crystal; space group; method; result
InPdZr6; Pm-3; r²SCAN; "energy above hull 48 meV/atom; cohesive energy 5.36 eV/atom; states at Fermi level 1.09 per eV per atom; unenhanced Sommerfeld coefficient 20.48 mJ/(mol K²); density 7.46 g/cm³"
Al4Nb3Ti; Pmn21; r²SCAN; "energy above hull 102 meV/atom; cohesive energy 5.11 eV/atom; states at Fermi level 0.62 per eV per atom; unenhanced Sommerfeld coefficient 11.60 mJ/(mol K²); density 5.44 g/cm³"
Ir3Co2Ca2B4; Fmmm; r²SCAN; "energy above hull 98 meV/atom; cohesive energy 5.94 eV/atom; states at Fermi level 0.44 per eV per atom; unenhanced Sommerfeld coefficient 11.6 mJ/(mol K²); density 9.65 g/cm³; formation energy with spin-orbit coupling -0.503 eV/atom"
Ir6TaHf; P4/mmm; r²SCAN; "energy above hull 0.0 meV/atom; cohesive energy 7.95 eV/atom; states at Fermi level 0.44 per eV per atom; unenhanced Sommerfeld coefficient 8.32 mJ/(mol K²); density 20.86 g/cm³; formation energy with spin-orbit coupling -0.809 eV/atom"
Ni2V4P3; Amm2; r²SCAN; "energy above hull 12 meV/atom; cohesive energy 5.07 eV/atom; states at Fermi level 0.45 per eV per atom; unenhanced Sommerfeld coefficient 9.54 mJ/(mol K²); density 6.39 g/cm³"
ordered W5Ge0.5Si2.5; I422; r²SCAN; "energy above hull 68 meV/atom; cohesive energy 6.76 eV/atom; states at Fermi level 0.46 per eV per atom; unenhanced Sommerfeld coefficient 8.64 mJ/(mol K²); density 14.75 g/cm³; formation energy with spin-orbit coupling -0.056 eV/atom"
BaNi2Al3; Cmcm; r²SCAN; "energy above hull 42 meV/atom; cohesive energy 4.18 eV/atom; states at Fermi level 0.45 per eV per atom; unenhanced Sommerfeld coefficient 6.30 mJ/(mol K²); density 5.16 g/cm³"
TiNb3Ru4; P4/mmm; r²SCAN; "energy above hull 52 meV/atom; cohesive energy 6.53 eV/atom; states at Fermi level 0.66 per eV per atom; unenhanced Sommerfeld coefficient 12.40 mJ/(mol K²); density 9.79 g/cm³"
Mo2CoB2; Immm; r²SCAN; "energy above hull 0.0 meV/atom; cohesive energy 6.13 eV/atom; states at Fermi level 0.52 per eV per atom; unenhanced Sommerfeld coefficient 6.15 mJ/(mol K²); density 8.93 g/cm³"
Hf4Co2IrCu; R-3m; r²SCAN; "energy above hull 23 meV/atom; cohesive energy 6.25 eV/atom; states at Fermi level 0.37 per eV per atom; unenhanced Sommerfeld coefficient 6.96 mJ/(mol K²); density 13.66 g/cm³; formation energy with spin-orbit coupling -0.524 eV/atom"
MnSc3C4; Immm; r²SCAN; "energy above hull 0.0 meV/atom; cohesive energy 6.27 eV/atom; states at Fermi level 0.25 per eV per atom; unenhanced Sommerfeld coefficient 4.64 mJ/(mol K²); density 4.33 g/cm³"
FeBi2O6; P42/mnm; r²SCAN; "energy above hull 78 meV/atom; cohesive energy 4.05 eV/atom; states at Fermi level 0.23 per eV per atom; unenhanced Sommerfeld coefficient 4.95 mJ/(mol K²); density 8.06 g/cm³; formation energy with spin-orbit coupling -1.022 eV/atom"